When WPd4 (I4/mmm, no. 139) is calculated with DFT (r2SCAN), the unit cell volume (10 atoms) is 150.2 Å³ and the volume per atom is 15.02 Å³. We ran r²SCAN+U+rVV10 on Sn2OF2 (P21/c, no. 14) and found that its unit cell volume (20 atoms) is 344.6 Å³. When AgCo2Al3 (P4/mmm, no. 123) is calculated with PET-OMat-S (machine-learned potential), the volume of the conventional unit cell is 79.60 Å³ and the number of atoms in the cell is 6. We ran r²SCAN+rVV10 on cubic perovskite LiBaF3 and found that its unit cell volume (Z = 1) is 62.10 Å³ and its volume per atom is 12.42 Å³. We ran DFT (r2SCAN) on TaPd5 (Cmmm, no. 65) and found that its volume of the unit cell (12 atoms) is 182.0 Å³. When CoAgAl (F-43m) is calculated with SevenNet-l3i5 (machine-learned potential) (remark: not the ground state), the cell volume V (Z = 4) is 208.2 Å³. We ran DFT (r2SCAN) on Zn2SiO4 (Pbca, no. 61) and found that its unit cell volume (56 atoms) is 644.6 Å³ and its volume per atom is 11.51 Å³. When FrH (P63/mmc, no. 194) is calculated with DFT (r2SCAN), the unit cell volume (Z = 2) is 166.2 Å³. We ran r²SCAN+rVV10 on Ca2FeIrO6 (P21/c) and found that its volume of the conventional unit cell is 224.0 Å³ and its number of atoms in the cell is 20. We ran SevenNet-0 (machine-learned potential) on atokite (Pd3Sn) and found that its unit-cell volume is 66.28 Å³ and its number of atoms in the cell is 4. When Li2WO4 (I-42d, no. 122) is calculated with DFT (r2SCAN), the conventional cell volume (28 atoms) is 351.1 Å³ and the volume per atom is 12.54 Å³. When MnFe3Co2SnSi (P-4m2) is calculated with PET-OMat-S (machine-learned potential), the unit cell volume is 97.09 Å³ and the number of formula units Z is 1. We ran MACE-MPA-0 (machine-learned potential) on PdPtSi2 (P4mm, no. 99) and found that its unit cell volume (Z = 1) is 57.02 Å³. When Cs2Au (P42/mnm, no. 136) is calculated with r²SCANh, the unit cell volume (6 atoms) is 399.5 Å³. We ran DFT (r2SCAN) on Pd6AuBi3 (C2/m, no. 12) and found that its unit-cell volume is 397.0 Å³, its number of atoms in the cell is 20 and its volume per atom is 19.85 Å³. We ran DFT (r2SCAN) on CaThP2 (R-3m, no. 166) and found that its volume of the conventional unit cell (hexagonal axes) is 308.3 Å³ and its number of formula units Z is 3. When Sr3CdCl8 (R-3m, no. 166) is calculated with vdW-DF3-opt2, the unit-cell volume (hexagonal axes, 36 atoms) is 1054 Å³. When Ba2SrGa2Si2 (Immm, no. 71) is calculated with DFT (r2SCAN), the cell volume V (14 atoms) is 409.4 Å³. When Co5CuGa6 (P2/m) is calculated with DFT (r2SCAN), the conventional cell volume (Z = 1) is 143.4 Å³. We ran rVV10 on C6H11NO2 (Pna21) and found that its cell volume V is 619.5 Å³ and its number of atoms in the cell is 80. We ran DFT-PBEsol on Hf3NbRu3Co (Amm2) and found that its cell volume (16 atoms) is 254.1 Å³. We ran hybrid DFT (HSE06) on CaLu2S4 (Pnma, no. 62) and found that its unit-cell volume (Z = 4) is 659.7 Å³. When Mg2NiIn8 (P4/mmm) is calculated with DFT (r2SCAN), the cell volume (11 atoms) is 250.6 Å³. When CdI2-type HfS2 is calculated with PET-OMAD-S+D3(BJ) (machine-learned potential), the unit cell volume is 60.76 Å³, the number of atoms in the cell is 3 and the volume per atom is 20.25 Å³. We ran DFT (r2SCAN) on Cd4SeS3 (Pmn21, no. 31) and found that its unit-cell volume is 419.5 Å³ and its number of formula units Z is 2. We ran r²SCAN+U on CrOCl (Pmmn) and found that its unit-cell volume is 99.36 Å³ and its number of formula units Z is 2. We ran DFT (r2SCAN) on PtAu4Ag4 (I4/mmm) and found that its volume of the unit cell (Z = 2) is 308.0 Å³. When Sc6As2SeS (Pm, no. 6) is calculated with DFT-PBEsol, the conventional cell volume is 203.5 Å³, the number of formula units Z is 1 and the volume per atom is 20.35 Å³. We ran DFT-PBE on MnNi4In (P63mc, no. 186) and found that its cell volume is 155.0 Å³ and its number of atoms in the cell is 12. When C8H6CrO4 (P-1, no. 2) is calculated with DFT (LDA), the conventional cell volume (Z = 2) is 386.9 Å³. We ran DFT (r2SCAN) on Cr5Al8 (R3m, no. 160) and found that its cell volume (hexagonal axes) is 1163 Å³ and its number of atoms in the cell is 78. We ran rSCAN on Ga3P2As (I-4m2) and found that its cell volume is 255.6 Å³ and its number of atoms in the cell is 12.